DFT results

| Compound | Symmetry | Case | Functional | Remark | Result | lab value |
|---|---|---|---|---|---|---|
| Ca5 Ge1 P2 | P2<sub>1</sub>/c, No. 14 | - | r2SCAN | - | atomic volume 27.4 Å³ per atom | - |
| Ba2 Sb1 Te5 Zn1 | Cmc2<sub>1</sub>, No. 36 | - | r²SCAN+rVV10 | - | K<sub>0</sub> 32 GPa | - |
| As1 Ru1 V1 | F-43m, No. 216 | - | r2SCAN | - | average Bader volume per V atom 10.7 Å³; average Bader volume per Ru atom 18.0 Å³; average Bader volume per As atom 18.8 Å³ | - |
| CsBiS2 | R3m | - | PBEsol | - | formation energy from the elements -0.80 eV atom⁻¹ | - |
| Al2 Ge1 Sb4 Zn1 | I-42m, No. 121 | temperature: 300 | Boltzmann equation in r²SCAN+rVV10 | - | mean phonon thermal conductivity κ<sub>ph</sub> at room temperature calculated using r2SCAN with van der Waals corrections 26.5 W/m·K; κ<sub>lat</sub> along the lowest-conductivity axis (T = 300 K, BTE, r²SCAN) 26.10 W/m·K; κ<sub>L</sub> anisotropy (max/min) at room temperature from the r²SCAN phonon BTE 1.02; mean fractional phonon linewidth at room temperature from r²SCAN Boltzmann transport calculations 0.54 %; relative coherence contribution to the lattice thermal conductivity at room temperature (BTE, r2SCAN) 0.26 % | - |
| RbNdF4 | Pnma | - | r2SCAN | 4f levels left out | ΔE<sub>hull</sub> 0.0 meV per atom; density ρ 5.28 g/cm3 | - |
| Bi2Te3 | Pnma | sheet, 1 layer | MACE-MPA-0+D3(BJ) (machine-learned potential) | - | cleaving energy 0.53 J m⁻² | - |
| Rh1 Sb2 | Pnnm, No. 58 | - | r2SCAN | - | shear modulus 62.5 GPa; elastic modulus (E) 158 GPa; transverse contraction ratio 0.27; density ρ 8.62 g/cm3; bulk modulus 109 GPa; elastic anisotropy index Aᵁ 1.3 | Rh1 Sb2 (arsenopyrite, P21/c): density = 8.89 g/cm³ (298 K) |
| Ag1 Li2 O4 P1 | I-42m, No. 121 | - | r2SCAN | - | electric field gradient (EFG) V<sub>zz</sub> at lithium nuclei 0.126 ×10²¹ V/m²; Li-site field-gradient asymmetry parameter 0.00; size of the Li NMR quadrupolar coupling C<sub>Q</sub> 0.122 MHz; position of the highest-frequency peak in the lithium NQR spectrum 0.061 MHz; electric field gradient (EFG) V<sub>zz</sub> at silver nuclei 8.72 ×10²¹ V/m²; Ag-site field-gradient asymmetry parameter 0.00 | - |
| 2H-WSe<sub>2</sub> | - | point defect Ge<sub>Se</sub>, defect formation energy minimized over growth conditions | r²SCAN+rVV10 with HSE06 band edges | - | energy of defect formation with the Fermi level at the gap centre 1.92 eV | - |
| As2 Ga1 P3 Sb4 | Cm, No. 8 | constrained to the In<sub>4</sub>GaP<sub>3</sub>As<sub>2</sub> lattice | HSE06 | - | calculated band gap 0.00 eV | - |
| La2CuPtO6 | P21/c | - | r²SCAN+U | - | calculated band gap 0.83 eV | - |